Computed values

Task: estimate the HSE06 hybrid DFT result for Co1 Mn1 Zn4 in P4/mmm (remark: doubtful: the run may have ended in a false, metastable or unconverged electronic or spin state).
Answer: lowest optical phonon at the zone centre (negative if imaginary) -246.4 cm⁻¹